At the r²SCAN+rVV10 level, Rb2SiAs2 (Ibam, No. 72) shows an entropy of lattice vibrations at 50 K of 38.5 J/(mol K), an entropy of lattice vibrations at 100 K of 89.5 J/(mol K), an entropy of lattice vibrations at 200 K of 158.5 J/(mol K), an entropy of lattice vibrations at 298 K of 203.5 J/(mol K), an entropy of lattice vibrations at 600 K of 287.5 J/(mol K) and an entropy of lattice vibrations at 1000 K of 350.5 J/(mol K).
At the DFT-r2SCAN level, La3NiInS7 (P63, No. 173) shows an entropy of lattice vibrations at 50 K of 47 J/(mol K), an entropy of lattice vibrations at 100 K of 138 J/(mol K), an entropy of lattice vibrations at 200 K of 292 J/(mol K), an entropy of lattice vibrations at 298 K of 398 J/(mol K), an entropy of lattice vibrations at 600 K of 600 J/(mol K) and an entropy of lattice vibrations at 1000 K of 751 J/(mol K).
At the r²SCAN+rVV10 level, Rb6AlSb3 (P21/m, No. 11) shows an entropy of lattice vibrations at 50 K of 127 J/(mol K), an entropy of lattice vibrations at 100 K of 261 J/(mol K), an entropy of lattice vibrations at 200 K of 419 J/(mol K), an entropy of lattice vibrations at 298 K of 515 J/(mol K), an entropy of lattice vibrations at 600 K of 687 J/(mol K) and an entropy of lattice vibrations at 1000 K of 814 J/(mol K).
According to r²SCAN+rVV10, Ag2MgGeTe4 (I-42m, No. 121) has an entropy of lattice vibrations at 50 K of 79.2 J/(mol K), an entropy of lattice vibrations at 100 K of 164.8 J/(mol K), an entropy of lattice vibrations at 200 K of 282.4 J/(mol K), an entropy of lattice vibrations at 298 K of 357.6 J/(mol K), an entropy of lattice vibrations at 600 K of 494.4 J/(mol K) and an entropy of lattice vibrations at 1000 K of 596.0 J/(mol K).
At the r²SCAN+rVV10 level, Ag3(CO3)2 (P-1) shows an entropy of lattice vibrations at 50 K of 43 J/(mol K), an entropy of lattice vibrations at 100 K of 102 J/(mol K), an entropy of lattice vibrations at 200 K of 198 J/(mol K), an entropy of lattice vibrations at 298 K of 267 J/(mol K), an entropy of lattice vibrations at 600 K of 415 J/(mol K) and an entropy of lattice vibrations at 1000 K of 540 J/(mol K).
At the r²SCAN+rVV10 level, C4H2KN3O (P21/c, No. 14) shows an entropy of lattice vibrations at 50 K of 22 J/(mol K), an entropy of lattice vibrations at 100 K of 64 J/(mol K), an entropy of lattice vibrations at 200 K of 132 J/(mol K), an entropy of lattice vibrations at 298 K of 187 J/(mol K), an entropy of lattice vibrations at 600 K of 310 J/(mol K) and an entropy of lattice vibrations at 1000 K of 421 J/(mol K).
According to r²SCAN+rVV10, Ag2SnTe2S (Cmc21) has an entropy of lattice vibrations at 50 K of 66.0 J/(mol K), an entropy of lattice vibrations at 100 K of 132.0 J/(mol K), an entropy of lattice vibrations at 200 K of 220.2 J/(mol K), an entropy of lattice vibrations at 298 K of 277.2 J/(mol K), an entropy of lattice vibrations at 600 K of 379.2 J/(mol K) and an entropy of lattice vibrations at 1000 K of 455.4 J/(mol K).
At the r²SCAN+U level, Mg2CrWO6 (P1, No. 1) shows an entropy of lattice vibrations at 50 K of 5 J/(mol K), an entropy of lattice vibrations at 100 K of 27 J/(mol K), an entropy of lattice vibrations at 200 K of 93 J/(mol K), an entropy of lattice vibrations at 298 K of 157 J/(mol K), an entropy of lattice vibrations at 600 K of 304 J/(mol K) and an entropy of lattice vibrations at 1000 K of 425 J/(mol K).
At the DFT-r2SCAN level, KNaV2O6 (C2/c) shows an entropy of lattice vibrations at 50 K of 21 J/(mol K), an entropy of lattice vibrations at 100 K of 68 J/(mol K), an entropy of lattice vibrations at 200 K of 157 J/(mol K), an entropy of lattice vibrations at 298 K of 227 J/(mol K), an entropy of lattice vibrations at 600 K of 373 J/(mol K) and an entropy of lattice vibrations at 1000 K of 493 J/(mol K).
According to DFT-r2SCAN, CaSF (Cmce) has an entropy of lattice vibrations at 50 K of 3.9 J/(mol K), an entropy of lattice vibrations at 100 K of 19.5 J/(mol K), an entropy of lattice vibrations at 200 K of 53.4 J/(mol K), an entropy of lattice vibrations at 298 K of 78.9 J/(mol K), an entropy of lattice vibrations at 600 K of 128.1 J/(mol K) and an entropy of lattice vibrations at 1000 K of 165.6 J/(mol K).
At the DFT-r2SCAN level, LuMoO4Cl (P-1, No. 2) shows an entropy of lattice vibrations at 50 K of 16.8 J/(mol K), an entropy of lattice vibrations at 100 K of 53.9 J/(mol K), an entropy of lattice vibrations at 200 K of 121.1 J/(mol K), an entropy of lattice vibrations at 298 K of 172.2 J/(mol K), an entropy of lattice vibrations at 600 K of 277.2 J/(mol K) and an entropy of lattice vibrations at 1000 K of 361.9 J/(mol K).
According to DFT-r2SCAN, BiSc6O12 (R-3, No. 148) has an entropy of lattice vibrations at 50 K of 19 J/(mol K), an entropy of lattice vibrations at 100 K of 78 J/(mol K), an entropy of lattice vibrations at 200 K of 228 J/(mol K), an entropy of lattice vibrations at 298 K of 363 J/(mol K), an entropy of lattice vibrations at 600 K of 654 J/(mol K) and an entropy of lattice vibrations at 1000 K of 885 J/(mol K).
At the r²SCAN+rVV10 level, Ag2BeSiTe4 (I-4) shows an entropy of lattice vibrations at 50 K of 62.4 J/(mol K), an entropy of lattice vibrations at 100 K of 138.4 J/(mol K), an entropy of lattice vibrations at 200 K of 244.0 J/(mol K), an entropy of lattice vibrations at 298 K of 315.2 J/(mol K), an entropy of lattice vibrations at 600 K of 448.0 J/(mol K) and an entropy of lattice vibrations at 1000 K of 548.8 J/(mol K).
According to DFT-r2SCAN, Y6N5 (C2/m, No. 12) has an entropy of lattice vibrations at 50 K of 11 J/(mol K), an entropy of lattice vibrations at 100 K of 56 J/(mol K), an entropy of lattice vibrations at 200 K of 161 J/(mol K), an entropy of lattice vibrations at 298 K of 248 J/(mol K), an entropy of lattice vibrations at 600 K of 422 J/(mol K) and an entropy of lattice vibrations at 1000 K of 559 J/(mol K).
At the r²SCAN+U level, SrMn(SeO4)2 (R-3, No. 148) shows an entropy of lattice vibrations at 50 K of 30 J/(mol K), an entropy of lattice vibrations at 100 K of 89 J/(mol K), an entropy of lattice vibrations at 200 K of 194 J/(mol K), an entropy of lattice vibrations at 298 K of 276 J/(mol K), an entropy of lattice vibrations at 600 K of 451 J/(mol K) and an entropy of lattice vibrations at 1000 K of 595 J/(mol K).
At the DFT-r2SCAN level, LiLa(CO3)2 (C2/c, No. 15) shows an entropy of lattice vibrations at 50 K of 11 J/(mol K), an entropy of lattice vibrations at 100 K of 44 J/(mol K), an entropy of lattice vibrations at 200 K of 112 J/(mol K), an entropy of lattice vibrations at 298 K of 168 J/(mol K), an entropy of lattice vibrations at 600 K of 294 J/(mol K) and an entropy of lattice vibrations at 1000 K of 406 J/(mol K).